Calculated properties

Q: What does SevenNet-0 (machine-learned potential) give for GeN8Si5 (space group R-3m)?
A: The cell volume (hexagonal axes) is 366.9 Å³ and the number of formula units Z is 3.

Task: estimate the SevenNet-0 (machine-learned potential) result for C3Hf3NTi (space group R3m).
Answer: volume of the conventional unit cell (hexagonal axes) 282.5 Å³ and number of atoms in the cell 24

Task: estimate the GGA-PBE result for zinc-blende CdS (space group F-43m).
Answer: volume of the unit cell (8 atoms) 209.7 Å³

Q: What does vdW-DF3-opt2 give for B2O10Pb4S (space group P21/c)?
A: The unit-cell volume (Z = 4) is 996.2 Å³.

Task: estimate the r²SCAN+rVV10 result for Sn5Sb2Te2 (space group P-3m1).
Answer: unit cell volume (9 atoms) 273.0 Å³

Task: estimate the r²SCAN result for BBeTa (space group Pnma).
Answer: conventional cell volume 121.4 Å³ and number of atoms in the cell 12

Task: estimate the GGA-PBEsol result for Hf6Mg3N14Na3Ta2 (space group R3).
Answer: unit cell volume (hexagonal axes, 84 atoms) 939.1 Å³

Task: estimate the r²SCAN result for AlO3Pm (space group Pnma).
Answer: unit cell volume 210.0 Å³ and number of atoms in the cell 20

Q: What does MACE-MPA-0+D3(BJ) (machine-learned potential) give for Al3As2P (space group Imm2)?
A: The conventional cell volume (Z = 2) is 262.0 Å³.

Task: estimate the r²SCAN result for AgSbS2 (silver antimony sulfide) (space group R-3m).
Answer: cell volume V (hexagonal axes, 12 atoms) 255.2 Å³

Q: What does r²SCAN give for AlAs5Ga3In2P (space group R3)?
A: The volume of the conventional unit cell (hexagonal axes, 36 atoms) is 868.6 Å³.

Q: What does r²SCAN give for IrNi2Si (space group I4/mcm)?
A: The cell volume V is 186.4 Å³ and the number of formula units Z is 4.

Q: What does mBEEF give for Ge3Pt4SiTi4 (space group P-43m)?
A: The unit-cell volume is 204.3 Å³, the number of formula units Z is 1 and the volume per atom is 17.02 Å³.

Q: What does r²SCAN give for BaO4SrV (space group Cmcm)?
A: The unit cell volume is 392.3 Å³ and the number of formula units Z is 4.

Q: What does optPBE-vdW give for TiZr3S5Se3 (space group P3m1)?
A: The cell volume is 289.8 Å³ and the number of formula units Z is 1.

Q: What does rev-vdW-DF2 give for rocksalt uranium monoxide?
A: The unit cell volume (8 atoms) is 113.1 Å³.

Task: estimate the r²SCAN+D4 result for C5Cl3N3 (space group Cmcm).
Answer: cell volume V 786.7 Å³ and number of atoms in the cell 44

Q: What does GGA-PBEsol give for CdK2SiTe4 (space group Fmm2)?
A: The unit-cell volume is 3032 Å³ and the number of atoms in the cell is 96.

Q: What does GFN1-xTB (tight binding) give for InGa3AlP5 (space group R3m)?
A: The unit cell volume (hexagonal axes) is 684.1 Å³ and the number of atoms in the cell is 30.

Q: What does GGA-PBEsol give for Rh7Tl (space group Fm-3m)?
A: The unit cell volume (32 atoms) is 459.2 Å³ and the volume per atom is 14.35 Å³.

Task: estimate the MS2 result for HfMoTaW (space group F-43m).
Answer: unit-cell volume (16 atoms) 272.0 Å³

Task: estimate the r²SCAN result for Ba2In3Sr (space group Cmmm).
Answer: volume of the unit cell (24 atoms) 886.6 Å³

Q: What does r²SCAN give for Cu3Pt4Rh2 (space group C2/m)?
A: The unit cell volume (Z = 2) is 248.9 Å³.

Q: What does rSCAN give for AlIn2As3 (space group P6322)?
A: The unit cell volume (12 atoms) is 260.1 Å³.

Task: estimate the r²SCAN+rVV10 result for CaP15 (space group P-1).
Answer: conventional cell volume 654.7 Å³, number of atoms in the cell 32 and volume per atom 20.46 Å³

Q: What does r²SCAN give for Er2HoLi3Se6 (space group C2/m)?
A: The volume of the unit cell (Z = 2) is 545.0 Å³ and the volume per atom is 22.71 Å³.

Task: estimate the r²SCAN result for delta-AuSn.
Answer: cell volume V (4 atoms) 92.00 Å³

Q: What does rev-vdW-DF2 give for MgS2Sn (space group P-6m2)?
A: The volume of the conventional unit cell (Z = 2) is 234.1 Å³.

Q: What does GGA-PBE give for Pb2SeTe (space group P-4m2)?
A: The conventional cell volume is 179.4 Å³ and the number of atoms in the cell is 4.

Task: estimate the PET-OMAD-S (machine-learned potential) result for AuY (space group P21/m).
Answer: conventional cell volume (4 atoms) 92.03 Å³ and volume per atom 23.01 Å³

Task: estimate the r²SCAN result for AgMg8Zn2 (space group Immm).
Answer: cell volume V (Z = 2) 437.1 Å³

Task: estimate the GGA-PBE result for AlGa4N6Sc (space group P3m1).
Answer: unit-cell volume (Z = 1) 144.7 Å³